DFT (r2SCAN) predicts that ZrHfSbAs (P6_3mc, #186) (remark: metallic, and in good metals electrons carry most of the heat) has a bulk over shear modulus of 1.82, a longitudinal sound speed of 4.80 km/s, a transverse sound speed of 2.70 km/s, a mean sound speed of 3.01 km/s, a Debye temperature of 320 K and a minimum lattice thermal conductivity of 0.72 W/(m K).